DFT results

Ni2AuAl5 (P2, no. 3) / PET-OMat-S (machine-learned potential) / unit cell volume 114.4 Å³ / number of atoms in the cell 8
Li3IrO4 (Cmmm, no. 65) / HISS (remark: not the ground state) / unit cell volume (Z = 2) 141.9 Å³
CaSrSn2O6 (P4/mmm, no. 123) / PW91 / unit cell volume 135.1 Å³ / number of formula units Z 1
tetragonal zircon bismuth vanadium tetraoxide / PBE0 / unit cell volume 342.5 Å³ / number of atoms in the cell 24
Ta2Nb2VN5 (C2/m, no. 12) / GGA-PBEsol / unit cell volume (20 atoms) 203.3 Å³ / volume per atom 10.16 Å³
Pd2CuAs (Fm-3m, no. 225) / HISS+SOC / unit cell volume 228.1 Å³ / number of formula units Z 4
AISe (P4_2/m, no. 84) / r²SCAN / unit cell volume (8 atoms) 268.8 Å³
BaMo3O3N2 (Pmna, no. 53) / r²SCAN / unit cell volume (54 atoms) 672.3 Å³
Mg2CoGe2 (C2/m, no. 12) / r²SCAN / unit cell volume 334.4 Å³ / number of atoms in the cell 20
KNbTe2 (Cm, no. 8) / r2SCAN+rVV10 / unit cell volume 696.5 Å³ / number of formula units Z 6 / volume per atom 29.02 Å³
Y2GaAlC (P4/mmm, no. 123) / r²SCAN / unit cell volume (5 atoms) 96.40 Å³ / volume per atom 19.28 Å³
Nb3CN2 (Cm, no. 8) / SOGGA11 / unit cell volume 129.9 Å³ / number of formula units Z 2 / volume per atom 10.82 Å³
Bi20Se3 (R-3m) / r2SCAN+D4 / unit cell volume (hexagonal axes, 69 atoms) 2369 Å³ / volume per atom 34.33 Å³
TaCo (P-6m2) / r2SCAN+rVV10 / unit cell volume (2 atoms) 29.00 Å³ / volume per atom 14.50 Å³
Hf3GaN (Cmcm, no. 63) / PET-OMAD-S (machine-learned potential) / unit cell volume 321.3 Å³ / number of formula units Z 4 / volume per atom 16.06 Å³
Zr3NbC4 (Pm-3m, no. 221) / GGA-PBEsol / unit cell volume (Z = 1) 98.00 Å³ / volume per atom 12.25 Å³
Mo2GeSi3 (P4/mmm, no. 123) / PET-OMAD-S (machine-learned potential) / unit cell volume (12 atoms) 163.8 Å³
C6H4N2O5 (P2_12_12_1, no. 19) / r2SCAN+rVV10 / unit cell volume (Z = 4) 669.8 Å³
C3Si (R3m, no. 160) / GGA-PBE / unit cell volume (hexagonal axes, 12 atoms) 98.28 Å³
Pb3Ti2O7 (I4/mmm, no. 139) / r²SCAN / unit cell volume (24 atoms) 319.2 Å³ / volume per atom 13.30 Å³
AuGaSSe (Cm) / rVV10 / unit cell volume 382.4 Å³ / number of atoms in the cell 16
MgCu2Ga (Fm-3m) / HSE / unit cell volume 226.3 Å³ / number of formula units Z 4 / volume per atom 14.14 Å³
Ti2CrGe (F-43m) / r²SCAN / unit cell volume (Z = 4) 243.2 Å³ / volume per atom 15.20 Å³
ScZr3Si4Te4 (P4mm, no. 99) / GGA-PBEsol / unit cell volume 244.3 Å³ / number of atoms in the cell 12